DFT results

compound  space group  method  remark  result
Y2Ir2Zn  C2/c  r²SCAN  metallic, and in good metals electrons carry most of the heat  B/G ratio 2.82; compressional wave velocity 4.05 km s⁻¹; shear sound velocity 1.99 km s⁻¹; mean sound speed 2.23 km s⁻¹; Debye temperature 244 K; κ_ph,min 0.60 W/(m K)
MnRh2  C2/m  PBEsol  not the ground state  mean atomic volume 13.1 Å^3/atom
intermetallic Zr10VBi5  I422, #97  r²SCAN  -  average atomic basin volume of zirconium from Bader analysis 19.0 Å³; average atomic basin volume of vanadium from Bader analysis 19.7 Å³; average atomic basin volume of bismuth from Bader analysis 31.6 Å³
BaZnB2O5  C2, #5  r²SCAN  -  B/G ratio 2.45; compressional wave velocity 4.70 km s⁻¹; shear sound velocity 2.42 km s⁻¹; mean sound speed 2.71 km s⁻¹; Debye temperature 341 K; κ_ph,min 0.95 W/(m K)
aluminum molybdenum oxide Al6MoO12  R-3, #148  HSE06  -  formation energy from the elements -2.82 eV/atom
C3BrN  P2_1/m, #11  rVV10  -  effective mass of electrons 0.96 m₀
Ca2FeO3Br  P4/nmm, #129  HSE06  -  optical permittivity ε_opt 4.01; real part of the refractive index 2.00; birefringence Δn 0.077; sub-bandgap reflectance 0.111; electronic polarisability 12.9 Å³ per formula unit
Pnma La2TiO5(001) on I-42d CuGaS2(110)  -  r2SCAN+rVV10  -  ideal work of separation 1.19 J/m²; minimum atom–atom distance between film and substrate 1.83 Å; interface dipole -2.47 eV